Computed values

Q: What does DFT (r2SCAN) give for V$_{8}$Ge$_{2}$C$_{3}$N$_{3}$ (No. 164)?
A: The average Bader volume per V atom is 8.4 Å^3, the average Bader volume per Ge atom is 18.6 Å^3, the average Bader volume per C atom is 10.6 Å^3 and the average Bader volume per N atom is 10.3 Å^3.

Task: estimate the r²SCAN+rVV10 result for SnBS$_{3}$ (No. 14).
Answer: average Bader volume per Sn atom 25.7 Å^3, average Bader volume per B atom 3.5 Å^3 and average Bader volume per S atom 25.2 Å^3

Task: estimate the r²SCAN+rVV10 result for C$_{10}$H$_{8}$CoN$_{8}$O$_{2}$ (No. 2).
Answer: average Bader volume per Co atom 8.9 Å^3, average Bader volume per C atom 8.3 Å^3, average Bader volume per O atom 14.7 Å^3, average Bader volume per N atom 15.2 Å^3 and average Bader volume per H atom 5.9 Å^3

Q: What does DFT (r2SCAN) give for CuSc$_{6}$P$_{2}$ (No. 189)?
A: The average Bader volume per Sc atom is 13.6 Å^3, the average Bader volume per Cu atom is 31.4 Å^3 and the average Bader volume per P atom is 30.1 Å^3.

Q: What does DFT (r2SCAN) give for ScLiAs$_{2}$O$_{7}$ (No. 5)?
A: The average Bader volume per Li atom is 3.7 Å^3, the average Bader volume per Sc atom is 8.3 Å^3, the average Bader volume per As atom is 7.4 Å^3 and the average Bader volume per O atom is 15.7 Å^3.

Task: estimate the DFT (r2SCAN) result for AlSrIO$_{6}$ (No. 163).
Answer: average Bader volume per Sr atom 17.6 Å^3, average Bader volume per Al atom 3.2 Å^3, average Bader volume per I atom 8.4 Å^3 and average Bader volume per O atom 15.0 Å^3

Task: estimate the DFT (r2SCAN) result for Pd5InAl4 (P4/mmm).
Answer: average Bader volume per Pd atom 21.1 Å^3, average Bader volume per In atom 16.9 Å^3 and average Bader volume per Al atom 6.5 Å^3

Task: estimate the DFT (r2SCAN) result for Rb4MgF6 (R-3c).
Answer: average Bader volume per Rb atom 25.5 Å^3, average Bader volume per Mg atom 4.6 Å^3 and average Bader volume per F atom 16.2 Å^3

Q: What does DFT (r2SCAN) give for Y2MgRh5Si2 (P4/mbm)?
A: The average Bader volume per Y atom is 14.0 Å^3, the average Bader volume per Mg atom is 6.0 Å^3, the average Bader volume per Rh atom is 21.9 Å^3 and the average Bader volume per Si atom is 10.6 Å^3.

Task: estimate the r²SCAN+rVV10 result for InCaK$_{2}$Sb$_{2}$ (No. 72).
Answer: average Bader volume per K atom 25.5 Å^3, average Bader volume per Ca atom 16.3 Å^3, average Bader volume per In atom 29.7 Å^3 and average Bader volume per Sb atom 59.1 Å^3

Task: estimate the r²SCAN+rVV10 result for InPdSrBa (No. 160).
Answer: average Bader volume per Ba atom 43.8 Å^3, average Bader volume per Sr atom 38.4 Å^3, average Bader volume per Pd atom 34.4 Å^3 and average Bader volume per In atom 38.5 Å^3

Q: What does DFT (r2SCAN) give for ZnAu$_{2}$Ti (No. 225)?
A: The average Bader volume per Ti atom is 9.9 Å^3, the average Bader volume per Au atom is 21.4 Å^3 and the average Bader volume per Zn atom is 12.1 Å^3.

Task: estimate the DFT (r2SCAN) result for K$_{2}$EuWO$_{8}$P (No. 73).
Answer: average Bader volume per K atom 20.7 Å^3, average Bader volume per Eu atom 14.4 Å^3, average Bader volume per W atom 12.0 Å^3, average Bader volume per P atom 2.8 Å^3 and average Bader volume per O atom 17.5 Å^3

Q: What does DFT (r2SCAN) give for Ga$_{3}$Ti$_{2}$Sc$_{4}$N$_{3}$ (No. 15)?
A: The average Bader volume per Sc atom is 10.5 Å^3, the average Bader volume per Ti atom is 10.1 Å^3, the average Bader volume per Ga atom is 24.6 Å^3 and the average Bader volume per N atom is 13.4 Å^3.

Q: What does r²SCAN+U give for juangodoyite Na2Cu(CO3)2 (P21/c)?
A: The average Bader volume per Na atom is 8.7 Å^3, the average Bader volume per Cu atom is 11.5 Å^3, the average Bader volume per C atom is 2.8 Å^3 and the average Bader volume per O atom is 15.4 Å^3.

Q: What does r²SCAN+rVV10 give for La$_{2}$C (No. 64)?
A: The average Bader volume per La atom is 32.4 Å^3 and the average Bader volume per C atom is 17.8 Å^3.

Task: estimate the r²SCAN+U result for RuInCu$_{2}$O$_{6}$ (No. 15).
Answer: average Bader volume per Cu atom 11.2 Å^3, average Bader volume per In atom 11.7 Å^3, average Bader volume per Ru atom 9.9 Å^3 and average Bader volume per O atom 12.5 Å^3

Task: estimate the DFT (r2SCAN) result for LaAgOS (P4/nmm).
Answer: average Bader volume per Ag atom 18.3 Å^3, average Bader volume per La atom 19.5 Å^3, average Bader volume per O atom 13.1 Å^3 and average Bader volume per S atom 24.5 Å^3

Task: estimate the r²SCAN+rVV10 result for LiTl3Pu2S6 (C2/m).
Answer: average Bader volume per Li atom 4.2 Å^3, average Bader volume per Tl atom 29.0 Å^3, average Bader volume per Pu atom 18.7 Å^3 and average Bader volume per S atom 28.9 Å^3

Task: estimate the r²SCAN+rVV10 result for PuAgH$_{2}$Cl$_{8}$ (No. 2).
Answer: average Bader volume per Ag atom 16.9 Å^3, average Bader volume per Pu atom 17.6 Å^3, average Bader volume per H atom 3.9 Å^3 and average Bader volume per Cl atom 30.7 Å^3

Task: estimate the DFT (r2SCAN) result for AgLuFr$_{2}$F$_{6}$ (No. 225).
Answer: average Bader volume per Fr atom 36.6 Å^3, average Bader volume per Ag atom 19.5 Å^3, average Bader volume per Lu atom 11.6 Å^3 and average Bader volume per F atom 15.4 Å^3

Q: What does DFT (r2SCAN) give for Ba3Pt2Cu (Pnma)?
A: The average Bader volume per Ba atom is 29.6 Å^3, the average Bader volume per Pt atom is 36.7 Å^3 and the average Bader volume per Cu atom is 19.4 Å^3.

Task: estimate the DFT (r2SCAN) result for Nb3O7F (Cm).
Answer: average Bader volume per Nb atom 9.0 Å^3, average Bader volume per O atom 13.6 Å^3 and average Bader volume per F atom 13.1 Å^3

Q: What does DFT (r2SCAN) give for Cr$_{14}$MoV (No. 65)?
A: The average Bader volume per V atom is 11.4 Å^3, the average Bader volume per Mo atom is 17.3 Å^3 and the average Bader volume per Cr atom is 13.0 Å^3.

Task: estimate the DFT (r2SCAN) result for Sc2ZnS (Cmcm).
Answer: average Bader volume per Sc atom 11.9 Å^3, average Bader volume per Zn atom 24.8 Å^3 and average Bader volume per S atom 25.4 Å^3

Q: What does DFT (r2SCAN) give for W$_{2}$Yb$_{2}$C$_{3}$ (No. 12)?
A: The average Bader volume per Yb atom is 14.7 Å^3, the average Bader volume per W atom is 16.5 Å^3 and the average Bader volume per C atom is 13.4 Å^3.

Task: estimate the DFT (r2SCAN) result for ScPt2In7 (I4/mmm).
Answer: average Bader volume per Sc atom 13.2 Å^3, average Bader volume per Pt atom 25.2 Å^3 and average Bader volume per In atom 22.5 Å^3

Task: estimate the DFT (r2SCAN) result for AuRhHf (No. 129).
Answer: average Bader volume per Hf atom 12.7 Å^3, average Bader volume per Rh atom 18.8 Å^3 and average Bader volume per Au atom 20.5 Å^3

Task: estimate the DFT (r2SCAN) result for Zn$_{3}$Cu$_{4}$Ni (No. 12).
Answer: average Bader volume per Ni atom 12.1 Å^3, average Bader volume per Cu atom 12.0 Å^3 and average Bader volume per Zn atom 12.0 Å^3

Q: What does r²SCAN+U give for Mn$_{3}$O$_{6}$H$_{2}$ (No. 12)?
A: The average Bader volume per Mn atom is 7.6 Å^3, the average Bader volume per O atom is 12.1 Å^3 and the average Bader volume per H atom is 1.6 Å^3.

Q: What does DFT (r2SCAN) give for V$_{2}$RhSrO$_{8}$ (No. 164)?
A: The average Bader volume per Sr atom is 17.5 Å^3, the average Bader volume per Rh atom is 10.6 Å^3, the average Bader volume per V atom is 7.7 Å^3 and the average Bader volume per O atom is 16.0 Å^3.

Task: estimate the r²SCAN+rVV10 result for C$_{33}$H$_{33}$Fe$_{3}$MoO$_{3}$P$_{3}$ (No. 146).
Answer: average Bader volume per Mo atom 14.0 Å^3, average Bader volume per Fe atom 10.2 Å^3, average Bader volume per H atom 7.2 Å^3, average Bader volume per C atom 10.8 Å^3, average Bader volume per P atom 13.2 Å^3 and average Bader volume per O atom 19.1 Å^3